First-principles data

At the HSE level, Ag2GaInO4 [Pmma, #51] shows a theoretical band gap of 1.69 eV. At the HISS level, a (010)-oriented CuNbO3 surface [P-1, #2] (thickness t = 13.5 Å) shows a theoretical band gap of 2.79 eV. Experiment gives bulk CuNbO3 (phase not stated) a band gap of 2.0 eV (approximate). At the HSE level, C20H14Cl6Hg3N4 [P-1, #2] shows a theoretical band gap of 2.52 eV. At the HSE level, Ba3Ce2NpN6 [C2/m] shows a theoretical band gap of 0.00 eV. According to HSE, In2NiSnTe [P4/mmm, #123] has a theoretical band gap of 0.00 eV. According to r2SCAN+rVV10, CsNpSSe [P-3m1, #164] has a theoretical band gap of 0.25 eV. According to HSE06+D3(BJ), Tl2O2FI [Pmm2] has a theoretical band gap of 0.00 eV. According to GGA-PBEsol, AlIn2N7Sc4 [R3m, #160] has a theoretical band gap of 0.93 eV. According to HSE, Cl6NaOsRb [C2, #5] has a theoretical band gap of 1.65 eV. At the GGA-PBEsol level, FeMnSi2Sr [I-4m2, #119] shows a theoretical band gap of 0.00 eV. At the HSE level, Li4CrHf3S8 [R-3m] shows a theoretical band gap of 0.00 eV. At the GGA-PBEsol level, Cu4Pd8Sc3Y [Immm, #71] (uniaxial strain ∥ [001]: +0.75%) shows a theoretical band gap of 0.00 eV. At the HSE12s level, Ba2ZnO3 [Immm] shows a theoretical band gap of 2.32 eV. According to GGA-PBEsol, GeS2Sc2Te2 [Imm2, #44] (uniaxial strain ∥ [010]: +1.5%) has a theoretical band gap of 0.00 eV. At the HSE level, La3S8Tl3Zr [R-3m, #166] shows a theoretical band gap of 1.92 eV. According to r²SCAN, Bi6O15P2Zn [C2, #5] has a theoretical band gap of 3.27 eV. At the HSE level, TiSiSe [P4/nmm] shows a theoretical band gap of 0.00 eV. According to HSE, CaMg6Y [P-6m2, #187] has a theoretical band gap of 0.00 eV. At the WC level, Mo2Ta5 [R-3m, #166] shows a theoretical band gap of 0.00 eV. At the HSE level, AlCsHg2Se4 [P3_121, #152] shows a theoretical band gap of 2.25 eV. At the PBEsol+DMFT level, Cu2La2O5 [Pbam, #55] ((001) plane strained biaxially by +1.2%) shows a theoretical band gap of 0.93 eV. According to r2SCAN+rVV10, defect chalcopyrite CdGa2Te4 [I-4, #82] has a theoretical band gap of 1.60 eV. At the HSEsol level, Sr7NiGa16Te16Se16 [P2] shows a theoretical band gap of 1.56 eV. At the r²SCAN level, Al3O2Sc9 [P-3m1, #164] shows a theoretical band gap of 0.00 eV. According to GGA-PBEsol, HfN2Zr [C2/m, #12] ((001) plane strained biaxially by +1%) has a theoretical band gap of 0.00 eV. At the GW (G₀W₀@r2SCAN) level, perovskite LaO3Rh shows a theoretical band gap of 1.61 eV. When it is measured, the band gap is 1.6 eV. According to HSE, As3PSiSnZn2 [P1, #1] has a theoretical band gap of 1.61 eV. At the HSE level, a (10-10)-oriented Fr2I6Th surface [P-3m1, #164] (thickness t = 14.5 Å) shows a theoretical band gap of 4.17 eV. According to HISS+SOC, a (110)-oriented CdN2Si surface [I-42d, #122] (thickness t = 13.5 Å) has a theoretical band gap of 3.38 eV. According to r2SCAN0, Ga6P2AsSb3 [P3m1] (on the lattice of Al6P2AsSb3) (remark: doubtful) has a theoretical band gap of 0.59 eV. At the GGA-PBEsol level, a (010)-oriented FeSiU surface [Pnma, #62] (thickness t = 3.8 Å) shows a theoretical band gap of 0.00 eV. According to r²SCAN, AgF6Rb2Rh [Fm-3m, #225] has a theoretical band gap of 2.02 eV.